PET-MAD-S 1.6+D3(BJ) (machine-learned potential) predicts that YTeBr in Pmmn has a cell volume V of 207.4 Å³ and a number of atoms in the cell of 6.
DFT (r2SCAN) gives In<sub>2</sub>Ga<sub>3</sub>P<sub>3</sub>Se<sub>3</sub> in Pmm2 a cell volume V (11 atoms) of 267.7 Å³.
hybrid DFT (HSE06) predicts that Hf<sub>3</sub>TiNi<sub>4</sub>Ga<sub>2</sub>Bi<sub>2</sub> in C2 has a cell volume V of 425.0 Å³ and a number of formula units Z of 2.
r2SCAN+rVV10 predicts that CsGaS<sub>2</sub>-mC16 has a cell volume V (Z = 4) of 482.6 Å³.
DFT (r2SCAN) predicts that titanium manganese boride (TiMn<sub>2</sub>B<sub>4</sub>) in Immm has a cell volume V of 119.0 Å³ and a number of atoms in the cell of 14.
DFT (r2SCAN) predicts that lead tin oxide (Pb<sub>6</sub>SnO<sub>8</sub>) in Fm-3m has a cell volume V (60 atoms) of 1086 Å³.
AM05 predicts that HfSi (hafnium monosilicide) in Cmmm has a cell volume V (4 atoms) of 67.77 Å³.
DFT-PBEsol gives κ-Fe<sub>3</sub>AlC in Pm-3m (remark: doubtful) a cell volume V of 50.33 Å³, a number of formula units Z of 1 and a volume per atom of 10.07 Å³.